DFT results

Crystal; Space group; Theory; Result
CsFeScTe3; P2_1/m; r²SCAN+rVV10; "EFG tensor eigenvalue Vzz for Cs -6.25 ×10²¹ V/m²; ηQ(Cs) 0.77; Cs quadrupolar coupling magnitude 0.519 MHz; highest zero-field quadrupole resonance frequency of the Cs nuclei 0.104 MHz; EFG tensor eigenvalue Vzz for Fe -5.23 ×10²¹ V/m²; ηQ(Fe) 0.95"
Y2InAs; Cmcm; r²SCAN+rVV10; "EFG tensor eigenvalue Vzz for In -5.11 ×10²¹ V/m²; ηQ(In) 0.47; In quadrupolar coupling magnitude 95.5 MHz; highest zero-field quadrupole resonance frequency of the In nuclei 15.6 MHz; EFG tensor eigenvalue Vzz for As -6.33 ×10²¹ V/m²; ηQ(As) 0.02"
BaLaAgTeS2; Cmcm; r²SCAN+rVV10; "EFG tensor eigenvalue Vzz for La 7.11 ×10²¹ V/m²; ηQ(La) 0.99; La quadrupolar coupling magnitude 35.4 MHz; highest zero-field quadrupole resonance frequency of the La nuclei 6.80 MHz; EFG tensor eigenvalue Vzz for Te -13.1 ×10²¹ V/m²; ηQ(Te) 0.17"
AcBrF2; Cmcm; DFT-r2SCAN; "EFG tensor eigenvalue Vzz for Ac 36.9 ×10²¹ V/m²; ηQ(Ac) 0.19; EFG tensor eigenvalue Vzz for Br 10.1 ×10²¹ V/m²; ηQ(Br) 0.95; Br quadrupolar coupling magnitude 75.3 MHz; highest zero-field quadrupole resonance frequency of the Br nuclei 42.9 MHz"
La2Ag2Sn; Immm; DFT-r2SCAN; "EFG tensor eigenvalue Vzz for Sn -7.67 ×10²¹ V/m²; ηQ(Sn) 0.42"
V4AgGaC2; P-6m2; DFT-r2SCAN; "EFG tensor eigenvalue Vzz for C 0.10 ×10²¹ V/m²; ηQ(C) 0.00"
Sm3Mn4Sn4; Immm; DFT-r2SCAN; "EFG tensor eigenvalue Vzz for Mn -2.92 ×10²¹ V/m²; ηQ(Mn) 0.30; Mn quadrupolar coupling magnitude 23.3 MHz; highest zero-field quadrupole resonance frequency of the Mn nuclei 6.87 MHz"
Li(NH3)2NH2; C222_1; r²SCAN+rVV10; "EFG tensor eigenvalue Vzz for Li -0.21 ×10²¹ V/m²; ηQ(Li) 0.42; Li quadrupolar coupling magnitude 0.200 MHz; highest zero-field quadrupole resonance frequency of the Li nuclei 0.103 MHz"
Ni7GeSb2; I4/mmm; DFT-r2SCAN; "EFG tensor eigenvalue Vzz for Ge -2.02 ×10²¹ V/m²; ηQ(Ge) 0.00; Ge quadrupolar coupling magnitude 9.55 MHz; highest zero-field quadrupole resonance frequency of the Ge nuclei 1.59 MHz; EFG tensor eigenvalue Vzz for Sb -10.7 ×10²¹ V/m²; ηQ(Sb) 0.00"
MgZn6Ga2; Immm; DFT-r2SCAN; "EFG tensor eigenvalue Vzz for Mg 0.13 ×10²¹ V/m²; ηQ(Mg) 0.14; Mg quadrupolar coupling magnitude 0.609 MHz; highest zero-field quadrupole resonance frequency of the Mg nuclei 0.182 MHz; EFG tensor eigenvalue Vzz for Ga 3.84 ×10²¹ V/m²; ηQ(Ga) 0.94"
CuCo3(PO4)4; Pm; r²SCAN+U; "EFG tensor eigenvalue Vzz for Cu -18.6 ×10²¹ V/m²; ηQ(Cu) 0.47; Cu quadrupolar coupling magnitude 99.0 MHz; highest zero-field quadrupole resonance frequency of the Cu nuclei 51.3 MHz"
PdPt4Au2; Cmmm; DFT-r2SCAN; "EFG tensor eigenvalue Vzz for Pd 3.65 ×10²¹ V/m²; ηQ(Pd) 0.01; Pd quadrupolar coupling magnitude 58.2 MHz; highest zero-field quadrupole resonance frequency of the Pd nuclei 17.5 MHz"
Sc2AlSnC; P4/mmm; DFT-r2SCAN; "EFG tensor eigenvalue Vzz for Sc -8.69 ×10²¹ V/m²; ηQ(Sc) 0.12; Sc quadrupolar coupling magnitude 46.2 MHz; highest zero-field quadrupole resonance frequency of the Sc nuclei 9.89 MHz; EFG tensor eigenvalue Vzz for Al -4.93 ×10²¹ V/m²; ηQ(Al) 0.00"
VFe6Si; P4/mmm; DFT-r2SCAN; "EFG tensor eigenvalue Vzz for V -0.05 ×10²¹ V/m²; ηQ(V) 0.00; V quadrupolar coupling magnitude 0.061 MHz; highest zero-field quadrupole resonance frequency of the V nuclei 0.013 MHz; EFG tensor eigenvalue Vzz for Si 0.16 ×10²¹ V/m²; ηQ(Si) 0.00"
ZrNbZn4; F-43m; DFT-r2SCAN; "EFG tensor eigenvalue Vzz for Zr -2.71 ×10²¹ V/m²; ηQ(Zr) 0.00; Zr quadrupolar coupling magnitude 11.5 MHz; highest zero-field quadrupole resonance frequency of the Zr nuclei 3.45 MHz; EFG tensor eigenvalue Vzz for Nb -2.92 ×10²¹ V/m²; ηQ(Nb) 0.00"
Sr2YZrO6; P21/c; DFT-r2SCAN; "EFG tensor eigenvalue Vzz for Zr 1.88 ×10²¹ V/m²; ηQ(Zr) 0.19; Zr quadrupolar coupling magnitude 8.00 MHz; highest zero-field quadrupole resonance frequency of the Zr nuclei 2.38 MHz"
SrZn3Al2; P6/mmm; DFT-r2SCAN; "EFG tensor eigenvalue Vzz for Sr 2.60 ×10²¹ V/m²; ηQ(Sr) 0.00; Sr quadrupolar coupling magnitude 19.2 MHz; highest zero-field quadrupole resonance frequency of the Sr nuclei 3.20 MHz; EFG tensor eigenvalue Vzz for Zn -1.35 ×10²¹ V/m²; ηQ(Zn) 0.62"
CsNaMoO4·2H2O; P212121; DFT-r2SCAN; "EFG tensor eigenvalue Vzz for Cs 4.55 ×10²¹ V/m²; ηQ(Cs) 0.25; Cs quadrupolar coupling magnitude 0.378 MHz; highest zero-field quadrupole resonance frequency of the Cs nuclei 0.080 MHz; EFG tensor eigenvalue Vzz for Na 0.60 ×10²¹ V/m²; ηQ(Na) 0.99"
Ca2YWO6; P21/c; r²SCAN+U; "EFG tensor eigenvalue Vzz for Ca -3.04 ×10²¹ V/m²; ηQ(Ca) 0.53; Ca quadrupolar coupling magnitude 3.00 MHz; highest zero-field quadrupole resonance frequency of the Ca nuclei 0.623 MHz; EFG tensor eigenvalue Vzz for Y 4.83 ×10²¹ V/m²; ηQ(Y) 0.75"
ZrVF6; Fm-3m; r²SCAN+U; "EFG tensor eigenvalue Vzz for Zr -0.018 ×10²¹ V/m²; ηQ(Zr) 0.00; Zr quadrupolar coupling magnitude 0.078 MHz; highest zero-field quadrupole resonance frequency of the Zr nuclei 0.024 MHz; EFG tensor eigenvalue Vzz for V 0.017 ×10²¹ V/m²; ηQ(V) 0.00"
Nb2WO7F; Cmmm; r²SCAN+U; "EFG tensor eigenvalue Vzz for F 13.3 ×10²¹ V/m²; ηQ(F) 0.15"
Y3NiSi3; Imm2; DFT-r2SCAN; "EFG tensor eigenvalue Vzz for Ni 3.99 ×10²¹ V/m²; Ni quadrupolar coupling magnitude 15.6 MHz; highest zero-field quadrupole resonance frequency of the Ni nuclei 7.84 MHz"
Ba2Au6GeSi; C2/m; DFT-r2SCAN; "EFG tensor eigenvalue Vzz for Si 1.12 ×10²¹ V/m²; ηQ(Si) 0.02"
Ba2PdPtGa6; R-3m; DFT-r2SCAN; "EFG tensor eigenvalue Vzz for Ba -10.7 ×10²¹ V/m²; ηQ(Ba) 0.00; Ba quadrupolar coupling magnitude 61.0 MHz; highest zero-field quadrupole resonance frequency of the Ba nuclei 30.5 MHz; ηQ(Pd) 0.00"
HfCrSi; P4/nmm; DFT-r2SCAN; "EFG tensor eigenvalue Vzz for Hf -5.78 ×10²¹ V/m²; ηQ(Hf) 0.00; Hf quadrupolar coupling magnitude 471 MHz; highest zero-field quadrupole resonance frequency of the Hf nuclei 101 MHz; EFG tensor eigenvalue Vzz for Cr 0.82 ×10²¹ V/m²; ηQ(Cr) 0.00"
AgC6F5; Cmcm; r²SCAN+rVV10; "EFG tensor eigenvalue Vzz for Ag -24.2 ×10²¹ V/m²; ηQ(Ag) 0.01"
MgPaSbO6; P-31c; DFT-r2SCAN; "EFG tensor eigenvalue Vzz for Mg 0.43 ×10²¹ V/m²; ηQ(Mg) 0.00; Mg quadrupolar coupling magnitude 2.05 MHz; highest zero-field quadrupole resonance frequency of the Mg nuclei 0.616 MHz; EFG tensor eigenvalue Vzz for Pa -18.5 ×10²¹ V/m²; ηQ(Pa) 0.00"
Ba3InSb3; Cmce; r²SCAN+rVV10; "EFG tensor eigenvalue Vzz for In -4.01 ×10²¹ V/m²; ηQ(In) 0.69; In quadrupolar coupling magnitude 74.9 MHz; highest zero-field quadrupole resonance frequency of the In nuclei 12.0 MHz"
yttrium heptatantalate (YTa7O19); P-6c2; DFT-r2SCAN; "EFG tensor eigenvalue Vzz for Y 0.99 ×10²¹ V/m²; ηQ(Y) 0.00"
Sc12Co5Sn; Immm; DFT-r2SCAN; "EFG tensor eigenvalue Vzz for Sn 4.41 ×10²¹ V/m²; ηQ(Sn) 0.93"
C4H4AgF4N2NbO; Cmce; r²SCAN+rVV10; "EFG tensor eigenvalue Vzz for Ag -19.2 ×10²¹ V/m²; ηQ(Ag) 0.30; EFG tensor eigenvalue Vzz for Nb -3.98 ×10²¹ V/m²; ηQ(Nb) 1; Nb quadrupolar coupling magnitude 30.8 MHz; highest zero-field quadrupole resonance frequency of the Nb nuclei 4.70 MHz"
Zr3Co8Zn; R3m; DFT-r2SCAN; "EFG tensor eigenvalue Vzz for Zn -0.26 ×10²¹ V/m²; ηQ(Zn) 0.00; Zn quadrupolar coupling magnitude 0.776 MHz; highest zero-field quadrupole resonance frequency of the Zn nuclei 0.233 MHz"